DFT results

Within r2SCAN+rVV10, BiAs3 (Pmm2) is found to have a resistivity times mean free path along worst axis of 160 ×10⁻¹⁶ Ω m². LaSc4In5 (P4/mmm) was studied in DFT-r2SCAN, where its resistivity times mean free path along worst axis equals 73.2 ×10⁻¹⁶ Ω m². Ti5NbZn4 (P4/mmm) was studied in DFT-r2SCAN, where its resistivity times mean free path along worst axis equals 76.3 ×10⁻¹⁶ Ω m². Ba5Zn5Ga2 (C2/m) was studied in DFT-r2SCAN, where its resistivity times mean free path along worst axis equals 56.7 ×10⁻¹⁶ Ω m² and its spin polarisation of current equals 4 %.